First-principles data

monoclinic Cu₂AgNi₃O₆ [C2/m, monoclinic] by SevenNet-l3i5 (machine-learned potential) => unit cell volume (24 atoms) 252.0 Å³
ZnO [Pnma] by hybrid DFT (HSE06) => unit cell volume 196.3 Å³, number of formula units Z 8
orthorhombic CeCoSi₃ [Fmm2, orthorhombic] by DFT (PBEsol) => unit cell volume 312.2 Å³, number of formula units Z 4
monoclinic WO2 [P21/c] by r²SCAN0 => unit cell volume (12 atoms) 131.3 Å³, volume per atom 10.94 Å³
hexagonal Zn₃TlPAs₂ [P6̄m2, hexagonal] by DFT (PBEsol) => unit cell volume (7 atoms) 148.0 Å³
triclinic Rb₂TeSeS₄ [P1, triclinic] by DFT (r2SCAN) => unit cell volume 253.9 Å³, number of atoms in the cell 8, volume per atom 31.74 Å³
rhombohedral NaLiTaNbO₆ [R3, rhombohedral] by DFT (r2SCAN) => unit cell volume (hexagonal axes) 341.0 Å³, number of formula units Z 3
tetragonal SrGaInS₄ [P4/nbm, tetragonal] by MACE-MPA-0 (machine-learned potential) => unit cell volume 359.2 Å³, number of formula units Z 2, volume per atom 25.66 Å³
trigonal SrMoF₆ [P312, trigonal] by hybrid DFT (HSE06) => unit cell volume (Z = 1) 138.0 Å³, volume per atom 17.25 Å³
Fe(AsF3)2(AsF6)2 [P21/c] by r²SCAN+U+rVV10 => unit cell volume 625.1 Å³, number of atoms in the cell 46
monoclinic AgI₂Cl [Cm, monoclinic] by r²SCAN+rVV10 => unit cell volume (8 atoms) 257.9 Å³, volume per atom 32.24 Å³
rhombohedral Cd₄SnS₅ [R3̄m, rhombohedral] by DFT (PBEsol) => unit cell volume (hexagonal axes, Z = 3) 614.0 Å³
tetragonal CuIn₅Se₈ [P4̄2m, tetragonal] by r²SCAN+rVV10 => unit cell volume 384.6 Å³, number of atoms in the cell 14
orthorhombic BaCd₃O₄ [Cmmm, orthorhombic] by HISS => unit cell volume (16 atoms) 285.5 Å³, volume per atom 17.84 Å³
hexagonal MoNbN₂ [P6̄m2, hexagonal] by DFT (PBE) => unit cell volume (Z = 1) 41.50 Å³
rhombohedral Bi₂TeS₂ [R3m, rhombohedral] by r²SCAN+rVV10 => unit cell volume (hexagonal axes, Z = 3) 432.0 Å³
rhombohedral Sn₄SSe₂Te [R3m, rhombohedral] by DFT (PBEsol) => unit cell volume (hexagonal axes, 24 atoms) 641.0 Å³, volume per atom 26.71 Å³
Ta2NbV2 [Amm2] by PET-MAD-S 1.6 (machine-learned potential) => unit cell volume (Z = 4) 327.6 Å³
triclinic SnSi₄Ge₄C [P1, triclinic] by hybrid DFT (HSE06) => unit cell volume 199.0 Å³, number of atoms in the cell 10
hexagonal Ti₆GaSb [P6̄m2, hexagonal] by PET-OMat-S (machine-learned potential) => unit cell volume (8 atoms) 137.1 Å³
infinite-layer PrNiO₂ by DFT (r2SCAN) (remark: doubtful) => unit cell volume 50.13 Å³, number of atoms in the cell 4, volume per atom 12.53 Å³
cubic ordered Sn₀.₅Ge₀.₅ [F4̄3m, cubic] by DFT (PBEsol) => unit cell volume 228.0 Å³, number of atoms in the cell 8
MoP [P-6m2] by optB88-vdW => unit cell volume 29.62 Å³, number of atoms in the cell 2
triclinic C₁₃H₉Cl₂N₅OS₂ [P1̄, triclinic] by r²SCAN+rVV10 => unit cell volume 756.5 Å³, number of atoms in the cell 64, volume per atom 11.82 Å³